DFT results

When Cu4Au5In (P4/mmm, no. 123) is calculated with r²SCAN, the Cu 3d electron count per atom (filled states) is 9.8, the centroid of the occupied Cu 3d PDOS (E_F = 0) is -2.52 eV, the Au 5d electron count per atom (filled states) is 9.7, the centroid of the occupied Au 5d PDOS (E_F = 0) is -4.88 eV, the In 5s electron count per atom (filled states) is 1.2 and the centroid of the occupied In 5s PDOS (E_F = 0) is -6.26 eV.

When Ir2HfAl (P4/mmm) is calculated with r²SCAN, the N_5d(E_F) of Ir in states/(eV·Ir atom) is 0.25, the N_5d(E_F) of Hf in states/(eV·Hf atom) is 0.49 and the N_3p(E_F) of Al in states/(eV·Al atom) is 0.12.